## TiTaSi4 (space group F222), (110) surface, 4.1 Å film
DFT-LDA results
surface energy per unit area: 2.26 J m-2

## In2PSb(11-20) (space group R3m), 6.5 Å thick layer
GGA-PBEsol results
surface energy per unit area: 0.51 J m-2

## Ir3LaB2(0 0 1) (space group C2/m)
r²SCAN results
surface energy per unit area: 1.41 J m-2

## zinc-blende AlP(1 1 0) (space group F-43m), 7.7 Å thick layer
CHGNet 0.3.0 (machine-learned potential) results
surface energy per unit area: 0.53 J m-2

## Cu2YLiP2(0001) (space group P-3m1)
r²SCAN results
surface energy per unit area: 0.59 J m-2

## Co2CaAs2(1 0 1) (space group I4/mmm), 3.7 Å thick layer
SevenNet-l3i5 (machine-learned potential) results
surface energy per unit area: 0.93 J m-2

## CsCl-type CoSi (space group Pm-3m), (110) surface, 11.7 Å film
MACE-MPA-0 (machine-learned potential) results
surface energy per unit area: 1.13 J m-2

## Ru3NbTa2(1 1 0) (space group P4/mmm), 8.6 Å thick layer
GGA-PBEsol results
surface energy per unit area: 2.52 J m-2

## NbTiC2(10-10) (space group R-3m), 5.4 Å thick layer
GGA-PBE results
surface energy per unit area: 3.60 J m-2

## Nd2ZnTiO6 (space group P21/c), (010) surface
r²SCAN results
surface energy per unit area: 1.26 J m-2

## Ga2InAs3(1 0 0) (space group Imm2), 4.1 Å thick layer
GGA-PBEsol results
remark: doubtful: it includes the strain energy of another functional's geometry
surface energy per unit area: 0.51 J m-2

## NiTaB2(2 1 0) (space group Pnma), spin polarisation off
r²SCAN results
surface energy per unit area: 2.83 J m-2

## TiO2(0 0 1) (space group Pnma), 4.5 Å thick layer
PET-MAD-S 1.6 (machine-learned potential) results
surface energy per unit area: 0.83 J m-2
experimental value: TiO2 (rutile, P42/mnm): mean surface energy = 2.2 J/m² (surface enthalpy)

## MgO (space group Fm-3m), (110) surface, 7.5 Å film
SevenNet-l3i5 (machine-learned potential) results
surface energy per unit area: 2.08 J m-2
experimental value: MgO (Fm-3m): surface energy = 1.2 J/m² (single crystal, solid-vapour)

## CsCl-type NiTi(2 2 1), spin polarisation off
r²SCAN results
surface energy per unit area: 2.02 J m-2

## TiNbSi2 (space group Cmmm), (010) surface, 6.7 Å film
DFT-LDA results
remark: doubtful: it includes the strain energy of another functional's geometry
surface energy per unit area: 1.58 J m-2

## In3Pt(0 0 1) (space group P4_2/mnm), alternative slab cut
GGA-PBE results
remark: perhaps lowered by a distortion
surface energy per unit area: 0.38 J m-2

## BiLaOSe2(1 0 0) (space group P4/nmm), 4.1 Å thick layer
GGA-PBEsol results
surface energy per unit area: 0.41 J m-2

## CrLi2O3(0 1 0) (space group Cc), 8.4 Å thick layer
DFT-LDA results
remark: doubtful: it includes the strain energy of another functional's geometry
surface energy per unit area: 1.58 J m-2

## GaInBP3(11-20) (space group P3m1), 3.7 Å thick layer
GGA-PBEsol results
surface energy per unit area: 0.37 J m-2

## RhBa3O(1 0 0) (space group Pnma)
r²SCAN+rVV10 results
surface energy per unit area: 0.51 J m-2

## La3C2N2 (space group C2/m), (112) surface
r²SCAN+rVV10 results
surface energy per unit area: 0.78 J m-2

## CaCl2(1 1 0) (space group Fm-3m), 7.0 Å thick layer
rev-vdW-DF2 results
surface energy per unit area: 0.45 J m-2

## PdCoGe2(0 0 1) (space group P2_1), 14.6 Å thick layer
GGA-PBEsol results
surface energy per unit area: 0.87 J m-2

## CoP(1 0 0) (space group Pnma), 12.5 Å thick layer
MACE-MPA-0 (machine-learned potential) results
surface energy per unit area: 2.07 J m-2

## chalcopyrite AgInSe2 (space group I-42d), (110) surface, 8.6 Å film
GGA-PBEsol results
surface energy per unit area: 0.33 J m-2

## laurite (RuS2), (0 0 1) face, 11.2 Å thick layer
GGA-PBEsol results
surface energy per unit area: 1.40 J m-2

## Al4CuPt(11-20) (space group R-3m), 8.2 Å thick layer
PET-OMAD-S (machine-learned potential) results
surface energy per unit area: 1.43 J m-2

## ScInN2 (space group P4/mmm), (110) surface, 9.1 Å film
rev-vdW-DF2 results
remark: doubtful: it includes the strain energy of another functional's geometry
surface energy per unit area: 1.14 J m-2

## body-centered cubic Mo(1 1 0), 13.4 Å thick layer
revPBE results
remark: doubtful: it includes the strain energy of another functional's geometry
surface energy per unit area: 2.74 J m-2
experimental value: Mo (Im-3m): mean surface energy = 1.96 J/m² (solid at melting point)

## LiPd2Sn (space group Fm-3m), (110) surface, 4.4 Å film
PET-OMat-S (machine-learned potential) results
surface energy per unit area: 0.81 J m-2

## AcH2(1 1 1) (space group Fm-3m), 16.9 Å thick layer
LDA+SOC results
surface energy per unit area: 0.74 J m-2